Simulation summary

InAuLa [Pnma, orthorhombic] was studied in DFT (r2SCAN), where its perceptual lightness L* equals 79, its CIELAB a* (+ red, − green) equals -2, its CIELAB b* equals 10 and its chroma (C*_ab) equals 11.

NbCu3Se2S2 [Cmm2, orthorhombic] was studied in DFT (r2SCAN), where its mean on-site interatomic force constant (IFC) for Cu equals 76 N/m, its mean on-site interatomic force constant (IFC) for Nb equals 389 N/m, its mean on-site interatomic force constant (IFC) for Se equals 144 N/m and its mean on-site interatomic force constant (IFC) for S equals 159 N/m.

RuMnLaGe2 [I-4m2, tetragonal] was studied in DFT (r2SCAN), where its compression modulus equals 109 GPa.

Within DFT (r2SCAN), Hf8N7 [P-3m1, trigonal] is found to have a G-modulus of 149 GPa and a Young's modulus E of 374 GPa.

Within DFT (r2SCAN), Sn3LaBa4O12 [Im-3m, cubic] is found to have a volume-normalized absorption cross section of a small nanosphere in water (400–700 nm) of 0.57 μm²/μm³ and a volume-normalized absorption cross section of a small nanosphere in water (700–1350 nm) of 2.3 μm²/μm³.

SiPN3 [P2_1, monoclinic] was studied in DFT (r2SCAN), where its band-gap shift per unit pressure equals 54.0 meV/GPa, its computed V(dE_g/dV) equals -7.77 eV, its computed volume deformation potential of the minimum direct band gap equals -6.38 eV and its bulk modulus under hydrostatic loading equals 144 GPa.

TlThTe2Br(010) [P2_1/m, monoclinic] (8.9 Å thick film) was studied in DFT (PBEsol), where its surface ionization potential equals 5.24 eV.

HfSc5C4 [C2/m, monoclinic] was studied in DFT (r2SCAN), where its theoretical density equals 4.82 g/cc, its E_hull (compound itself excluded from the hull) equals 21 meV atom⁻¹, its cohesive energy equals 6.38 eV atom⁻¹ and its density of states at the Fermi level equals 0.19 per eV per atom.

Within hybrid DFT (HSE06), CoK6S4 [P6_3mc, hexagonal] is found to have a computed minimum direct energy gap of 2.94 eV.

BaCu2BSe4 [I-42m] was studied in DFT (r2SCAN), where its plasma frequency equals 2.13 eV, its root-mean-square Fermi velocity equals 2.35 ×10⁵ m/s, its ρ_0 × λ equals 28.2 ×10⁻¹⁶ Ω m², its ħω_p,min equals 2.03 eV, its largest principal plasma frequency equals 2.18 eV and its ρλ product along the best axis equals 27.1 ×10⁻¹⁶ Ω m².

Within DFT (r2SCAN), the (021) surface of TaBe [Cmcm] is found to have a γ_surf of 3.12 J/m².

Ta4Mg5O15 [P-3c1, trigonal] was studied in DFT (r2SCAN), where its cell volume per atom equals 11.1 Å3/atom.

ReSrH9 [P6_3/mmc, hexagonal] was studied in DFT (r2SCAN), where its hull distance equals 0.0 meV atom⁻¹, its cohesive energy equals 3.08 eV atom⁻¹, its theoretical density equals 4.70 g/cc and its formation energy with SOC equals -0.313 eV atom⁻¹.

Within DFT (r2SCAN), In2Mg2Se5 [P-3m1, trigonal] is found to have a theoretical density of 4.73 g/cc, an E_hull (compound itself excluded from the hull) of 15 meV atom⁻¹ and a cohesive energy of 3.36 eV atom⁻¹.

Within DFT (r2SCAN), ZnCdSSe [P6_3mc, hexagonal] (biaxial ε_∥ = -1%, (10-10) plane) is found to have a strain energy of 1.683 meV atom⁻¹ and a mean in-plane normal stress in the tension-positive convention of -0.956 GPa.

Within r2SCAN+rVV10, C22H38Cl2O8P2Pt [P-1, triclinic] is found to have a formation energy of -0.36 eV atom⁻¹.

SnZnSbP [Cc, monoclinic] was studied in hybrid DFT (HSE06), where its computed energy band gap equals 0.93 eV.

USr2Tl3Te6 [C2/m, monoclinic] was studied in r2SCAN+rVV10, where its electron mass 4° off the a-axis equals 2.9 m0, its effective electron mass in the b direction equals 3.8 m0 and its electron m* at 4° relative to the a–b plane normal equals 23 m0.

RbKCl2 [Fm-3m] was studied in DFT (LDA), where its softest optical mode frequency at q = 0 (negative if unstable) equals 105.1 cm-1.

An arsenic vacancy defect (Vac(As)) in CuAu-ordered GaAs0.5P0.5 was studied in hybrid DFT (HSE06), where its (+/3+) level relative to the valence band maximum equals 0.02 eV, its (+/3+) level's depth below the conduction band minimum equals 1.87 eV, its (-/+) level relative to the valence band maximum equals 0.81 eV and its (-/+) level's depth below the conduction band minimum equals 1.08 eV.

Within DFT (r2SCAN), LaZrIn2 [P4/mmm] is found to have a hyperbolic bandwidth of 0.00 eV and an interband ε_2 averaged over 800–2500 nm of 32.

SrCrF4 [I4/mcm] was studied in r2SCAN+U and HSE06, where its optical dielectric constant equals 2.24, its ionic part of the relative permittivity equals 4.39, its optical refractive index equals 1.50, its birefringence δ equals 0.005, its sub-bandgap reflectance equals 0.040 and its α_el equals 6.15 Å³ per formula unit.

Zn3Pt2 [Fdd2, orthorhombic] was studied in DFT (r2SCAN), where its average Bader volume of Pt equals 19.1 Å3 and its average Bader volume of Zn equals 11.1 Å3.

Within DD-RSH-CAM, a nitrogen vacancy defect (Vac(N)) in Al7YN8 [Cm, monoclinic] (Wyckoff site 2a, x = 0.7, y = 0, z = 0.01) (remark: further charges may be stable) is found to have a (2+/3+) level relative to the valence band maximum of 1.83 eV, a (2+/3+) level's depth below the conduction band minimum of 3.40 eV, a (+/2+) level relative to the valence band maximum of 1.98 eV, a (+/2+) level's depth below the conduction band minimum of 3.24 eV, a (0/+) level relative to the valence band maximum of 4.56 eV and a (0/+) level's depth below the conduction band minimum of 0.67 eV.